Computed values

amorphous Ge8Se60Te32 was studied in r²SCAN+rVV10 (remark: a learned potential made the glass; this method failed its lab check; its conductivities tend to be low), where its AF thermal conductivity at 100 K equals 0.127 W/mK, its AF thermal conductivity at 150 K equals 0.132 W/mK, its AF thermal conductivity at 200 K equals 0.134 W/mK, its AF thermal conductivity at 250 K equals 0.135 W/mK, its AF thermal conductivity at 400 K equals 0.136 W/mK and its AF thermal conductivity at 500 K equals 0.136 W/mK.